First-principles data

formula, symmetry, method, colour parameter L*, CIELAB a*, CIELAB b*, C* value in CIELAB color space
La3Rh2Ge4, C2/m, r2SCAN, 74, 2, 3, 4
Au₅Si, "P1, no. 1", r2SCAN, 84, -1, 6, 6
LaScZnAl, "F-43m, no. 216", r2SCAN, 79, 4, -2, 5
Ir₂ZrGe, "Cmcm, no. 63", r2SCAN, 77, -1, 3, 4
Sc4Pt2Cu, R-3m, r2SCAN, 69, 10, 11, 15
Nb₂GeB, "P6₃/mmc, no. 194", r2SCAN, 75, -2, 0.00, 2
La₄PdPt₃, "Pmm2, no. 25", r2SCAN, 71, 4, -2, 5
SrRhCuSi2, I-4m2, r2SCAN, 69, 13, 9, 16
ScMg5, Cmmm, r2SCAN, 85, 0.00, 0.00, 0.00
LaAuZn, P-6m2, r2SCAN, 83, 2, 13, 13